DFT results

Al2Co3Nb in P4/mmm / HSEsol / cell volume 70.14 Å³ / number of formula units Z 1 / volume per atom 11.69 Å³
AlB3C3 in P2_1/c / r2SCAN meta-GGA / unit cell volume (28 atoms) 258.2 Å³
monoclinic C5Nb6 / DFT (PBE) / unit-cell volume (22 atoms) 269.2 Å³
AsI7Sc6Te7 in P321 / r2SCAN+D4 / cell volume (Z = 2) 1499 Å³